crystal & symmetry & functional & shortest C–X distance (X in the first shell) [Å] & distance from carbon to the furthest atom in its first coordination sphere [Å] \\
\hline
monoclinic Ag$_2$CO$_3$ (silver(I) carbonate) & P2$_1$/m & DFT-r2SCAN & 1.283 & 1.296 \\
C2MgN2Se2 & P21/c & HSE06+D3 & 1.164 & 1.164 \\